DFT results

When Hf5Si3 [P6_3/mcm, #193] (at 300 K) is calculated with r2SCAN (remark: metallic, and in good metals electrons carry most of the heat; the lattice part leaves out scattering by electrons, so may be too high), the electronic thermal conductivity from the Wiedemann–Franz law at 300 K is 20 W m-1 K-1, the a-axis phonon thermal conductivity κph is 13 W m-1 K-1, the κL along b is 13 W m-1 K-1 and the lattice part of the thermal conductivity along c is 28 W m-1 K-1.
When MgHg3Te4 [P-43m] is calculated with r2SCAN, the B0 is 39 GPa.
We ran HSE06 on a native O interstitial (O_i) in Ba3SiO5 [I4/mcm, #140] (remark: further charges may be stable) and found that its transition level (0/2−) above Ev is 2.73 eV and its transition level (0/2−) below Ec is 2.29 eV.
When C4H12F6N2Si [C2/c] is calculated with r2SCAN+rVV10 shifted to the HSE06 gap, the long-wavelength index of refraction is 1.45, the high-frequency dielectric constant is 2.11, the real refractive index (589 nm) is 1.46, the long-wavelength Δn is 0.007, the birefringence Δn at 589 nm is 0.007 and the Abbe number is 110.
We ran r2SCAN on Ba2NiPo3O12 [R-3m, #166] and found that its PDOS(EF) of barium 5d orbitals per eV per atom of Ba is 0.011, its PDOS(EF) of nickel 3d orbitals per eV per atom of Ni is 0.42, its PDOS(EF) of polonium 6p orbitals per eV per atom of Po is 0.008 and its PDOS(EF) of oxygen 2p orbitals per eV per atom of O is 0.092.
We ran PBEsol on Na2VS2F [C2/m, #12] (+2.25% shear strain between [010] and [100]) and found that its N(E) within ~0.4 eV of EF is 0.436 states/eV per atom, its E(ε) − E(0) is 0.930 meV/atom and its τ_shear is 0.847 GPa.
When LaCr2Si2C [P4/mmm, #123] (+1% uniaxial strain along [001]) is calculated with r2SCAN (remark: without LO-TO splitting), the highest Γ-point phonon frequency is 507 cm^-1.
We ran r2SCAN+rVV10 on r-BN [R3m] and found that its elastic stiffness constant C11 is 934 GPa, its elastic stiffness constant C12 is 203 GPa, its elastic stiffness constant C13 is -0.8 GPa, its elastic stiffness constant C33 is 38.1 GPa, its elastic stiffness constant C44 is 6.8 GPa and its elastic stiffness constant C14 is 4.0 GPa.